Within GGA-PBEsol, triiron boride (Fe3B) [Pnma] (uniaxial strain ∥ [001]: +1%) is found to have a magnetic moment of 1.24 μB/atom. Mg30FeAlO32 [P4/mmm] was studied in r²SCAN+U, where its magnetic moment equals 0.05 μB/atom. CaEuFe4Si4 [Cmmm] was studied in GGA-PBEsol, where its magnetic moment equals 0.85 μB/atom. scheelite-type silver pertechnetate was studied in r²SCAN, where its magnetic moment equals 0.00 μB/atom. Cr2TiSe4 [C2/m] was studied in GGA-PBEsol, where its magnetic moment equals 0.91 μB/atom. A slab cut parallel to the (110) plane of IrCoCuAl (thickness ≈ 8 Å, Ni substituted for the outermost Al) was studied in GGA-PBEsol, where its magnetic moment equals 0.58 μB/atom. CaMg3S4 [I-42m] was studied in r²SCAN, where its magnetic moment equals 0.00 μB/atom. Rh3Co [Pm-3m] (uniaxial strain ∥ [110]: -1.5%) was studied in GGA-PBEsol, where its magnetic moment equals 0.66 μB/atom. Ti9N [R-3m] was studied in r²SCAN, where its magnetic moment equals 0.00 μB/atom. The (001) surface of NaFeF3 [Pnma] (8.1 Å film) was studied in HISS, where its magnetic moment equals 0.80 μB/atom. Hf4ReOsRh2 [P4/mmm] was studied in r²SCAN, where its magnetic moment equals 0.00 μB/atom. Within r²SCAN, monoclinic digallium trisulfide is found to have a magnetic moment of 0.00 μB/atom. La3MgN [Pm-3m] was studied in GGA-PBEsol, where its magnetic moment equals 0.00 μB/atom. Be3Al4O9 [P-1] was studied in r²SCAN, where its magnetic moment equals 0.00 μB/atom. Within r²SCAN+D4, LiC5O4NH8 [P1] is found to have a magnetic moment of 0.00 μB/atom. Within HSE, SrCaLa3AlO8 [Amm2] is found to have a magnetic moment of 0.00 μB/atom.